First-principles data

* AlZn4Ag7 (space group #12): r2SCAN elastic constant C44 37.8 GPa, elastic constant C55 20.5 GPa, elastic constant C66 52.7 GPa, elastic constant C15 26.8 GPa, elastic constant C25 -14.9 GPa, elastic constant C35 -13.0 GPa
* AlIn2Zr (space group #139): LDA (remark: doubtful: it includes the strain energy of another functional's geometry) ΔHf -0.34 eV per atom
* ordered LiBr0.5Cl0.5 (space group #156): r2SCAN effective mass of holes in the a–b plane 1.6 mₑ, mh* along c 33 mₑ
* Nb4Ba4O11 (space group #65): r2SCAN logarithmic volume derivative of the magnetic moment 1.24, bulk modulus under hydrostatic loading 156 GPa
* Ti3NbS8 (space group R-3m): r2SCAN+rVV10 (remark: metallic, and in good metals electrons carry most of the heat) B/G 1.88, longitudinal sound velocity 4.59 km/s, speed of sound (transverse waves) 2.56 km/s, vm 2.85 km/s, Debye temperature 313 K, amorphous limit of the lattice thermal conductivity 0.74 W/mK
* Al4CuPdSc2 (space group #38): r2SCAN ρ(300 K) 23.4 μΩ cm
* ZnNa4P2 (space group #166): r2SCAN+rVV10 distance to the convex hull 19 meV/atom, cohesive energy per atom 2.39 eV per atom, density 2.12 g/cm^3
* ScTlS2 (space group #194): HSE06 high-frequency dielectric constant ε∞ 7.39, refractive index 2.72, birefringence 0.157, optical reflectivity at photon energies below Eg 0.213, electronic polarizability 15.1 Å³ per formula unit
* Ge3SeTe2 (space group P3m1), -1.2% biaxial strain in the (0001) plane: HSE06 lowest optical phonon frequency at Γ (imaginary shown as negative) 52.44 cm^-1
* B8P6SbAs (space group #38), -1.2% uniaxial strain parallel to [001]: GLLB-SC electron band mass 0.30 mₑ
* CuMgKS2 (space group #13): r2SCAN+D3(BJ)-ATM (remark: doubtful: it includes the strain energy of another functional's geometry) ΔHf -1.22 eV per atom
* TaTi4Hf (space group #12): r2SCAN 5d-projected local density of states at the Fermi level per eV per hafnium atom 1.06, 3d-projected local density of states at the Fermi level per eV per titanium atom 1.11, 5d-projected local density of states at the Fermi level per eV per tantalum atom 0.90
* LaLiOTe (space group #129): HSE06 computed band-gap energy 2.94 eV
* Bi2Mg4O9 (space group P-3c1): r2SCAN electron Fröhlich coupling constant 1.14, electron-polaron binding energy Eb 80 meV, electron-polaron mass m_pol 0.41 mₑ, average longitudinal optical (LO) phonon energy 69 meV
* FrCm(SO4)2 (space group #147): r2SCAN electron effective mass for density of states calculations 27 mₑ, Nc at 300 K 3.4e+21 cm^-3, energy offset of the next same-spin conduction band 0.15 eV, effective mass of holes 11 mₑ, valence band DOS mass 8.9 mₑ, Nv at 300 K 6.7e+20 cm^-3
* C14 Laves phase Cd2Ca, (10-10) slab, 15.4 Å thin film: PBEsol workfunction 3.22 eV
* CuMgP (space group #62), Al substituting for Mg (AlMg): r2SCAN with HSE06 band edges (remark: further charges may be stable) (+/0) CTL above the VBM 0.48 eV, donor ionization energy (+/0) 0.01 eV
* HfPd2Ag (space group P4/mmm): r2SCAN G 57.3 GPa, Young modulus 153 GPa, Poisson's ratio (μ) 0.34, density 12.3 g/cm^3, bulk modulus under hydrostatic loading 158 GPa, Ranganathan–Ostoja-Starzewski anisotropy index 1.6
* Na2CaP2O7 (space group P-1), holes: r2SCAN with spin–orbit coupling (remark: The holes are so heavy that they may hop rather than move in bands, which the calculation assumes) peak thermoelectric power factor per relaxation time at 300 K 6.7 ×10¹⁰ W/(m K² s), peak thermoelectric power factor per relaxation time at 600 K 6.2 ×10¹⁰ W/(m K² s), peak thermoelectric power factor per relaxation time at 900 K 5.8 ×10¹⁰ W/(m K² s)
* GaMg8 (space group #139): r2SCAN B0 42 GPa
* CuAgKBr5 (space group #15): r2SCAN+rVV10 total magnetic moment per atom 0.00 μ_B/atom
* GaZn2LaGe (space group #44), (010) slab, 8.6 Å thin film: EV93 (remark: doubtful) electronic DOS in a window of about ±0.2 eV centered on the Fermi energy 0.501 states/eV per atom
* (GaxSc1−x)2O3 (x = 0.875) (space group #12), random solid solution: HSE06 computed Eg (with SOC) 4.36 eV, computed minimum direct band gap 4.45 eV
* amorphous Si94Zr6 oxynitride with 28% N: r2SCAN+rVV10 (remark: a learned potential made the glass; this method failed its lab check; its conductivities tend to be low) κAF at 300 K 0.940 W/mK, thermal diffusivity D at T = 300 K 0.512 mm²/s